Computed values

Cs₃Pm₃PaS₈ (cesium promethium protactinium sulfide) (R3̄m) by r²SCAN+rVV10 (remark: 4f levels left out) -> E above hull 8 meV atom⁻¹, mass density 4.55 g cm⁻³, total magnetization excluding 4f moments 1 μB per formula unit, formation energy per atom including spin-orbit coupling -2.088 eV per atom
Ba5 In4 Po4 S7 (Imm2) by r²SCAN+rVV10 -> E above hull 13 meV atom⁻¹, energy of cohesion 4.14 eV per atom, mass density 5.65 g cm⁻³, formation energy per atom including spin-orbit coupling -1.457 eV per atom
Sr₂BiInSe₅ (strontium bismuth indium selenide) (Cmc2₁) by r²SCAN+rVV10 -> E above hull 0.0 meV atom⁻¹, energy of cohesion 3.90 eV per atom, mass density 5.87 g cm⁻³, formation energy per atom including spin-orbit coupling -1.359 eV per atom
Fr3LaF6 (C2/m) by r2SCAN meta-GGA -> E above hull 21 meV atom⁻¹, mass density 5.70 g cm⁻³, formation energy per atom including spin-orbit coupling -3.459 eV per atom
Ba₂HfO₄ (barium hafnium oxide) (Pbam) by r2SCAN meta-GGA -> E above hull 143 meV atom⁻¹, energy of cohesion 6.39 eV per atom, mass density 7.29 g cm⁻³, formation energy per atom including spin-orbit coupling -3.277 eV per atom
Br3 I3 Ti2 (P6̄2m) by r²SCAN+U+rVV10 -> E above hull 26 meV atom⁻¹, mass density 4.40 g cm⁻³, formation energy per atom including spin-orbit coupling -1.148 eV per atom
Cr2 F2 Ge1 O4 (Pnma) by r²SCAN+U -> E above hull 0.0 meV atom⁻¹, mass density 4.68 g cm⁻³
I1 O6 Rb1 Sr2 (R3̄) by r2SCAN meta-GGA -> E above hull 32 meV atom⁻¹, energy of cohesion 4.13 eV per atom, mass density 4.86 g cm⁻³, formation energy per atom including spin-orbit coupling -1.860 eV per atom
Rb₂Pm₂HfTe₆ (rubidium promethium hafnium telluride) (C2/m) by r²SCAN+rVV10 (remark: 4f levels left out) -> E above hull 38 meV atom⁻¹, mass density 5.43 g cm⁻³, formation energy per atom including spin-orbit coupling -1.431 eV per atom
Rb₅AuO₂ (rubidium gold oxide) (Cmcm) by r²SCAN+rVV10 -> E above hull 56 meV atom⁻¹, energy of cohesion 2.56 eV per atom, mass density 4.40 g cm⁻³, formation energy per atom including spin-orbit coupling -0.835 eV per atom
BaNp₄O₁₂ (barium neptunium oxide) (C2/m) by r2SCAN meta-GGA -> E above hull 105 meV atom⁻¹, energy of cohesion 6.28 eV per atom, mass density 7.11 g cm⁻³, formation energy per atom including spin-orbit coupling -3.186 eV per atom
Ac2 Hg1 O2 S2 (P3̄m1) by r²SCAN+rVV10 -> E above hull 103 meV atom⁻¹, energy of cohesion 5.33 eV per atom, mass density 6.97 g cm⁻³, formation energy per atom including spin-orbit coupling -2.435 eV per atom
Cl2 F4 K2 Sn1 (I4/mmm) by r2SCAN meta-GGA -> E above hull 0.0 meV atom⁻¹, energy of cohesion 3.81 eV per atom, mass density 2.73 g cm⁻³, formation energy per atom including spin-orbit coupling -2.572 eV per atom
As1 Cl1 Cu1 (R3̄m) by r²SCAN+rVV10 -> E above hull 8 meV atom⁻¹, energy of cohesion 3.29 eV per atom, mass density 4.66 g cm⁻³
SrSO₄ (strontium sulfate) (P6₄22) by r2SCAN meta-GGA -> E above hull 21 meV atom⁻¹, energy of cohesion 5.09 eV per atom, mass density 3.03 g cm⁻³ [lab value: SrSO4 (celestite, Pnma): density = 3.97 g/cm³ (given as specific gravity)]
VOF3 (Cmc21) by r²SCAN+rVV10 -> E above hull 12 meV atom⁻¹, energy of cohesion 4.97 eV per atom, mass density 3.43 g cm⁻³ [lab value: VOF3 (phase not stated): density = 2.459 g/cm³ (293 K, pycnometry)]
RbScGa₂Cl₆ (rubidium scandium gallium chloride) (R3) by r²SCAN+rVV10 -> E above hull 143 meV atom⁻¹, energy of cohesion 3.65 eV per atom, mass density 2.72 g cm⁻³
BaCuTaS₄ (barium copper tantalum sulfide) (P2₁/m) by r²SCAN+rVV10 -> E above hull 68 meV atom⁻¹, energy of cohesion 5.19 eV per atom, mass density 4.95 g cm⁻³, formation energy per atom including spin-orbit coupling -1.330 eV per atom
CsZnSnCl₅ (cesium zinc tin chloride) (C2/c) by r²SCAN+rVV10 -> E above hull 61 meV atom⁻¹, energy of cohesion 3.13 eV per atom, mass density 3.21 g cm⁻³, formation energy per atom including spin-orbit coupling -1.560 eV per atom
Gd2W2O9 (Cmcm) by r2SCAN meta-GGA -> E above hull 58 meV atom⁻¹, energy of cohesion 6.73 eV per atom, mass density 8.40 g cm⁻³, formation energy per atom including spin-orbit coupling -2.912 eV per atom [lab value: Gd2W2O9 (P21/c): formation enthalpy = -3795 kJ/mol (298 K)]
Y2MgVO6 (P21/c) by r²SCAN+U -> E above hull 5 meV atom⁻¹, mass density 5.23 g cm⁻³
Li₆CrCl₈ (lithium chromium chloride) (I4/mmm) by r²SCAN+U -> E above hull 8 meV atom⁻¹, mass density 2.30 g cm⁻³
FeTiF₆ (iron titanium fluoride) (P1̄) by r²SCAN+U -> E above hull 0.0 meV atom⁻¹, mass density 3.36 g cm⁻³
Mg2 S1 Se1 (P3m1) by r2SCAN meta-GGA -> E above hull 21 meV atom⁻¹, energy of cohesion 3.78 eV per atom, mass density 2.71 g cm⁻³
CsTl₂NpBr₆ (cesium thallium neptunium bromide) (P2₁/c) by r²SCAN+U -> E above hull 31 meV atom⁻¹, mass density 5.10 g cm⁻³
BaYCuTe₃ (barium yttrium copper telluride) (P2₁/m) by r²SCAN+rVV10 -> E above hull 27 meV atom⁻¹, energy of cohesion 4.49 eV per atom, mass density 5.76 g cm⁻³, formation energy per atom including spin-orbit coupling -1.446 eV per atom
TlGdP2Se6 (P21) by r²SCAN+rVV10 -> E above hull 0.0 meV atom⁻¹, energy of cohesion 3.75 eV per atom, mass density 5.72 g cm⁻³, formation energy per atom including spin-orbit coupling -0.743 eV per atom
RbCe₂Br₆ (rubidium cerium bromide) (C2/c) by r²SCAN+U -> E above hull 29 meV atom⁻¹, mass density 3.83 g cm⁻³
Al2 Gd6 S14 Si1 (P3) by r2SCAN meta-GGA -> E above hull 0.0 meV atom⁻¹, energy of cohesion 5.30 eV per atom, mass density 4.98 g cm⁻³
LiPdAlF₆ (lithium palladium aluminum fluoride) (P3̄1c) by r2SCAN meta-GGA -> E above hull 0.0 meV atom⁻¹, energy of cohesion 4.52 eV per atom, mass density 4.32 g cm⁻³
CsTlAgBr6 (C2) by r²SCAN+rVV10 -> E above hull 80 meV atom⁻¹, energy of cohesion 2.48 eV per atom, mass density 4.45 g cm⁻³, formation energy per atom including spin-orbit coupling -0.780 eV per atom
Br2 Cl1 Ge1 Rb1 (P4/mmm) by r²SCAN+rVV10 -> E above hull 38 meV atom⁻¹, energy of cohesion 3.11 eV per atom, mass density 3.80 g cm⁻³